Simulation summary

| formula | symmetry | method | result |
|---|---|---|---|
| ordered Sc0.5Ga0.375Al0.125N | Pm | PBE | unit-cell volume (16 atoms) 206.9 Å³ |
| orthorhombic-II ZrO2 | - | SevenNet-l3i5 (machine-learned potential) | unit cell volume 125.8 Å³; number of formula units Z 4; volume per atom 10.48 Å³ |
| Li2Sn2Se3 | C2/m | r2SCAN | cell volume V (14 atoms) 346.8 Å³ |
| SiBi4Te7 | P-3m1 | GFN1-xTB (tight binding) | unit cell volume 342.3 Å³; number of atoms in the cell 12; volume per atom 28.52 Å³ |
| C | R-3m | LDA | volume of the unit cell (hexagonal axes) 103.6 Å³; number of atoms in the cell 12 |
| Cu2Bi2HfO4Se2 | I4/mmm | SevenNet-l3i5 (machine-learned potential) | conventional cell volume 340.1 Å³; number of formula units Z 2; volume per atom 15.46 Å³ |
| ordered AlP0.75As0.25 | R3m | PET-MAD-S 1.6 (machine-learned potential) | unit-cell volume (hexagonal axes, 24 atoms) 506.4 Å³ |
| AlGa2B6 | R-3m | r2SCAN-L | cell volume (hexagonal axes, 27 atoms) 245.7 Å³ |
| LaCoCu12 | Fm-3c | PBE | unit cell volume 1556 Å³; number of atoms in the cell 112; volume per atom 13.89 Å³ |
| Ru3Co4Ag | P1 | PET-OMat-S (machine-learned potential) | unit cell volume 103.2 Å³; number of atoms in the cell 8 |
| In3P2As | Pmm2 | PET-OMat-S+D3(BJ) (machine-learned potential) | volume of the unit cell 318.4 Å³; number of atoms in the cell 12; volume per atom 26.54 Å³ |
| Ti2CuSn | P4/mmm | LAK | conventional cell volume (4 atoms) 68.72 Å³ |
| EuInSbBi | P6/mmm | PBE+U | volume of the conventional unit cell (24 atoms) 783.4 Å³; volume per atom 32.64 Å³ |
| Rh2Ga2Sn | P-3m1 | r2SCAN | conventional cell volume (Z = 1) 84.60 Å³ |
| AgCo4MnTe8 | F-43m | r2SCAN | volume of the conventional unit cell (56 atoms) 1314 Å³ |
| SnZnSe2 | R-3m | PET-MAD-S 1.6 (machine-learned potential) | unit cell volume (hexagonal axes) 272.0 Å³; number of formula units Z 3 |